r2SCAN meta-GGA predicts that Sr$_3$Rh$_4$Ga$_2$ intermetallic (space group C2/m, no. 12) has an optical reflectivity R at 450 nm of 51 %, an optical reflectivity R at 550 nm of 49 %, an optical reflectivity R at 633 nm of 50 % and an optical reflectivity R at 650 nm of 51 %. r2SCAN meta-GGA gives Rh5Ga2Si (space group Pbam) an optical reflectivity R at 450 nm of 58 %, an optical reflectivity R at 550 nm of 63 %, an optical reflectivity R at 633 nm of 60 % and an optical reflectivity R at 650 nm of 59 %. r2SCAN meta-GGA gives BaAuAl$_2$Si (barium gold aluminum silicide) (space group I4mm, no. 107) an optical reflectivity R at 450 nm of 53 %, an optical reflectivity R at 550 nm of 54 %, an optical reflectivity R at 633 nm of 48 % and an optical reflectivity R at 650 nm of 46 %. r2SCAN meta-GGA gives SrMgCu$_2$Si$_2$ (strontium magnesium copper silicide) (space group P-3m1, no. 164) an optical reflectivity R at 450 nm of 44 %, an optical reflectivity R at 550 nm of 37 %, an optical reflectivity R at 633 nm of 30 % and an optical reflectivity R at 650 nm of 30 %.